{"formula": "Sn3Pb2CaSe6", "sg": "C2/m", "xc": "r2SCAN+rVV10", "field gradient Vzz (Ca) [×10²¹ V/m²]": -0.59, "field gradient's asymmetry (Ca)": 0.33, "quadrupole coupling size (Ca) [MHz]": 0.587, "highest NQR line (Ca) [MHz]": 0.124, "field gradient Vzz (Pb) [×10²¹ V/m²]": 3.58, "field gradient's asymmetry (Pb)": 0.29}
{"formula": "InAgTeSe", "sg": "Cc", "xc": "r2SCAN+rVV10", "field gradient Vzz (Te) [×10²¹ V/m²]": -26.9, "field gradient's asymmetry (Te)": 0.61, "field gradient Vzz (Se) [×10²¹ V/m²]": -15.0, "field gradient's asymmetry (Se)": 0.83}
{"formula": "SnON", "sg": "C2/m", "xc": "r2SCAN+rVV10", "field gradient Vzz (N) [×10²¹ V/m²]": -11.3, "field gradient's asymmetry (N)": 0.01, "quadrupole coupling size (N) [MHz]": 5.58, "highest NQR line (N) [MHz]": 4.20}
{"formula": "BiInPd4", "sg": "C2/m", "xc": "r2SCAN", "field gradient Vzz (In) [×10²¹ V/m²]": 5.98, "field gradient's asymmetry (In)": 0.34, "quadrupole coupling size (In) [MHz]": 112, "highest NQR line (In) [MHz]": 18.4, "field gradient Vzz (Bi) [×10²¹ V/m²]": -28.5, "field gradient's asymmetry (Bi)": 0.18}
{"formula": "ordered KBr0.75Cl0.25", "sg": "Cmmm", "xc": "r2SCAN+rVV10", "field gradient Vzz (Cl) [×10²¹ V/m²]": 0.27, "field gradient's asymmetry (Cl)": 0.89, "quadrupole coupling size (Cl) [MHz]": 0.539, "highest NQR line (Cl) [MHz]": 0.303}
{"formula": "Sr2Cu4SnAs3", "sg": "P-4m2", "xc": "r2SCAN", "field gradient Vzz (Sr) [×10²¹ V/m²]": 2.20, "field gradient's asymmetry (Sr)": 0.68, "quadrupole coupling size (Sr) [MHz]": 16.2, "highest NQR line (Sr) [MHz]": 2.60, "field gradient Vzz (Sn) [×10²¹ V/m²]": -27.1, "field gradient's asymmetry (Sn)": 0.00}
{"formula": "InKFr2As2", "sg": "Ibam", "xc": "r2SCAN+rVV10", "field gradient Vzz (Fr) [×10²¹ V/m²]": -17.8, "field gradient's asymmetry (Fr)": 0.52, "field gradient Vzz (K) [×10²¹ V/m²]": -2.91, "field gradient's asymmetry (K)": 0.76, "quadrupole coupling size (K) [MHz]": 4.25, "highest NQR line (K) [MHz]": 2.32}
{"formula": "β-LiUO2(AsO4)", "sg": "P-1", "xc": "r2SCAN", "field gradient Vzz (Li) [×10²¹ V/m²]": -0.051, "field gradient's asymmetry (Li)": 0.98, "quadrupole coupling size (Li) [MHz]": 0.049, "highest NQR line (Li) [MHz]": 0.028, "field gradient Vzz (As) [×10²¹ V/m²]": -1.50, "field gradient's asymmetry (As)": 0.07}
{"formula": "PdCaGe2", "sg": "Immm", "xc": "r2SCAN", "field gradient Vzz (Pd) [×10²¹ V/m²]": -6.49, "field gradient's asymmetry (Pd)": 0.66, "quadrupole coupling size (Pd) [MHz]": 104, "highest NQR line (Pd) [MHz]": 29.0}
{"formula": "TcBr3", "sg": "P63/mcm", "xc": "r2SCAN+rVV10", "field gradient Vzz (Tc) [×10²¹ V/m²]": -10.2, "field gradient's asymmetry (Tc)": 0.08, "quadrupole coupling size (Tc) [MHz]": 31.8, "highest NQR line (Tc) [MHz]": 5.29, "field gradient Vzz (Br) [×10²¹ V/m²]": -29.1, "field gradient's asymmetry (Br)": 0.20}
{"formula": "Ga3Mn2Cr4C3", "sg": "C2/c", "xc": "r2SCAN", "field gradient Vzz (Mn) [×10²¹ V/m²]": -0.81, "field gradient's asymmetry (Mn)": 0.80, "quadrupole coupling size (Mn) [MHz]": 6.48, "highest NQR line (Mn) [MHz]": 1.77}
{"formula": "SrAu5In", "sg": "I-4m2", "xc": "r2SCAN", "field gradient Vzz (Sr) [×10²¹ V/m²]": -1.16, "field gradient's asymmetry (Sr)": 0.00, "quadrupole coupling size (Sr) [MHz]": 8.53, "highest NQR line (Sr) [MHz]": 1.42, "field gradient Vzz (In) [×10²¹ V/m²]": -6.79, "field gradient's asymmetry (In)": 0.00}
{"formula": "InF2", "sg": "C2/m", "xc": "r2SCAN", "field gradient Vzz (In) [×10²¹ V/m²]": -21.6, "field gradient's asymmetry (In)": 0.27, "quadrupole coupling size (In) [MHz]": 403, "highest NQR line (In) [MHz]": 66.7}
{"formula": "PbSeHI", "sg": "P63mc", "xc": "r2SCAN+rVV10", "field gradient Vzz (Se) [×10²¹ V/m²]": 29.0, "field gradient's asymmetry (Se)": 0.00, "field gradient Vzz (I) [×10²¹ V/m²]": -0.92, "field gradient's asymmetry (I)": 0.00, "quadrupole coupling size (I) [MHz]": 15.3, "highest NQR line (I) [MHz]": 4.59}
{"formula": "ZrMnTe3", "sg": "P21/m", "xc": "r2SCAN+rVV10", "field gradient Vzz (Mn) [×10²¹ V/m²]": -1.31, "field gradient's asymmetry (Mn)": 0.32, "quadrupole coupling size (Mn) [MHz]": 10.5, "highest NQR line (Mn) [MHz]": 3.08, "field gradient Vzz (Zr) [×10²¹ V/m²]": -5.23, "field gradient's asymmetry (Zr)": 0.57}
{"formula": "C20H30Cl2O2P2Pt", "sg": "P-1", "xc": "r2SCAN+rVV10", "field gradient Vzz (Cl) [×10²¹ V/m²]": 21.2, "field gradient's asymmetry (Cl)": 0.05, "quadrupole coupling size (Cl) [MHz]": 41.9, "highest NQR line (Cl) [MHz]": 21.0}
{"formula": "La3NiAl4", "sg": "Pmmn", "xc": "r2SCAN", "field gradient Vzz (Ni) [×10²¹ V/m²]": 11.9, "field gradient's asymmetry (Ni)": 0.01, "quadrupole coupling size (Ni) [MHz]": 46.7, "highest NQR line (Ni) [MHz]": 23.4}
{"formula": "Sr2Zn3Ga5", "sg": "Ibam", "xc": "r2SCAN", "field gradient Vzz (Sr) [×10²¹ V/m²]": 2.49, "field gradient's asymmetry (Sr)": 0.04, "quadrupole coupling size (Sr) [MHz]": 18.4, "highest NQR line (Sr) [MHz]": 3.06}
{"formula": "YCu2O4", "sg": "C2/c", "xc": "r2SCAN", "field gradient Vzz (Y) [×10²¹ V/m²]": 1.56, "field gradient's asymmetry (Y)": 0.13}
{"formula": "Bi4Po2O9Br2", "sg": "P4mm", "xc": "r2SCAN+rVV10", "field gradient Vzz (Br) [×10²¹ V/m²]": 3.07, "field gradient's asymmetry (Br)": 0.51, "quadrupole coupling size (Br) [MHz]": 22.9, "highest NQR line (Br) [MHz]": 11.9}
{"formula": "Sn2Al3MnLa3", "sg": "P-62m", "xc": "r2SCAN", "field gradient Vzz (Sn) [×10²¹ V/m²]": -18.2, "field gradient's asymmetry (Sn)": 0.00}
{"formula": "La3AgZn8", "sg": "R3m", "xc": "r2SCAN", "field gradient Vzz (Ag) [×10²¹ V/m²]": 0.08, "field gradient's asymmetry (Ag)": 0.00}
{"formula": "Ti2Ta", "sg": "P6/mmm", "xc": "r2SCAN", "field gradient Vzz (Ti) [×10²¹ V/m²]": 1.40, "field gradient's asymmetry (Ti)": 0.00, "quadrupole coupling size (Ti) [MHz]": 8.36, "highest NQR line (Ti) [MHz]": 1.79, "field gradient Vzz (Ta) [×10²¹ V/m²]": -3.92, "field gradient's asymmetry (Ta)": 0.00}
{"formula": "Rb7NaBe2O6", "sg": "P-1", "xc": "r2SCAN", "field gradient Vzz (Na) [×10²¹ V/m²]": -1.66, "field gradient's asymmetry (Na)": 0.89, "quadrupole coupling size (Na) [MHz]": 4.17, "highest NQR line (Na) [MHz]": 2.35}
{"formula": "VFe3Ni12", "sg": "P4/mmm", "xc": "r2SCAN", "field gradient Vzz (V) [×10²¹ V/m²]": 0.59, "field gradient's asymmetry (V)": 0.00, "quadrupole coupling size (V) [MHz]": 0.740, "highest NQR line (V) [MHz]": 0.159}
{"formula": "C2H7NO2S", "sg": "P21/c", "xc": "r2SCAN+rVV10", "field gradient Vzz (N) [×10²¹ V/m²]": -9.85, "field gradient's asymmetry (N)": 0.35, "quadrupole coupling size (N) [MHz]": 4.87, "highest NQR line (N) [MHz]": 4.08, "field gradient Vzz (S) [×10²¹ V/m²]": 2.99, "field gradient's asymmetry (S)": 0.79}
{"formula": "Ta4Ti2C3S3", "sg": "C2/c", "xc": "r2SCAN", "field gradient Vzz (Ti) [×10²¹ V/m²]": 1.17, "field gradient's asymmetry (Ti)": 0.02, "quadrupole coupling size (Ti) [MHz]": 6.98, "highest NQR line (Ti) [MHz]": 1.50}
{"formula": "ZrMg6Y2", "sg": "P6/mmm", "xc": "r2SCAN", "field gradient Vzz (Zr) [×10²¹ V/m²]": -10.9, "field gradient's asymmetry (Zr)": 0.00, "quadrupole coupling size (Zr) [MHz]": 46.5, "highest NQR line (Zr) [MHz]": 14.0}
{"formula": "C4H6AgN3", "sg": "I-42d", "xc": "r2SCAN+rVV10", "field gradient Vzz (Ag) [×10²¹ V/m²]": 22.6, "field gradient's asymmetry (Ag)": 0.60}
{"formula": "BiCs5F2", "sg": "Cmcm", "xc": "r2SCAN+rVV10", "field gradient Vzz (Bi) [×10²¹ V/m²]": -23.4, "field gradient's asymmetry (Bi)": 1, "quadrupole coupling size (Bi) [MHz]": 239, "highest NQR line (Bi) [MHz]": 36.4, "field gradient Vzz (F) [×10²¹ V/m²]": 0.94, "field gradient's asymmetry (F)": 0.23}
{"formula": "uranium trioxide", "sg": "P212121", "xc": "r2SCAN", "field gradient Vzz (U) [×10²¹ V/m²]": 52.0, "field gradient's asymmetry (U)": 0.21}
{"formula": "C11H19N4O4P", "sg": "P-1", "xc": "r2SCAN+rVV10", "field gradient Vzz (P) [×10²¹ V/m²]": 3.19, "field gradient's asymmetry (P)": 0.93}